Crystal & Space group & Method & Remark & Result \\
\hline
PRbSe$_6$ & No. 29 & B3LYP & it relaxed far from the starting structure & unit cell volume (Z = 4) 1194 Å³; volume per atom 37.30 Å³ \\
B$_2$Co$_5$Pr$_2$ & No. 63 & DFT-r2SCAN & - & unit cell volume 943.2 Å³; number of atoms in the cell 72; volume per atom 13.10 Å³ \\
ordered Ge$_{0.75}$Sn$_{0.25}$ & No. 156 & MACE-MPA-0 (machine-learned potential) & - & unit cell volume 209.3 Å³; number of atoms in the cell 8; volume per atom 26.17 Å³ \\
Rb2Al2Sb3 & Pbca & r2SCAN+rVV10 & - & unit cell volume 1907 Å³; number of atoms in the cell 56; volume per atom 34.05 Å³ \\